| formula | symmetry | method | remark | net moment per formula unit [μB] |
|---|---|---|---|---|
| RhSbTeO₆ | P-1 | r²SCAN+rVV10 | - | 0.00 |
| Ta2Ir3B5 | Cmcm | r²SCAN | - | 0.00 |
| intermetallic Y₂ScNi₂ | R-3 | r²SCAN | - | 0.00 |
| hafnium tantalum tin carbide Hf₄Ta₂Sn₃C₄ | P6₃/mmc | r²SCAN | - | 0.00 |
| scandium tantalum carbide ScTaC | Pmmn | r²SCAN | - | 0.00 |
| NaTa(BO₃)₂ | R-3 | r²SCAN | - | 0.00 |
| CoNi3Pd2 | P3m1 | LDA | another spin order may be lower | 4.08 |
| scandium nickel carbide ScNiC₂ | Amm2 | r²SCAN | - | 0.00 |
| bismuth indium oxide Bi₂In₄O₉ | Pbam | r²SCAN | - | 0.00 |
| Li2MnBr6 | P-31m | r²SCAN+U | - | 3.00 |
| CaY₂Sb₂Te | I4/mmm | r²SCAN+rVV10 | - | 0.00 |
| AcAsS | Pnma | r²SCAN+D4 | - | 0.00 |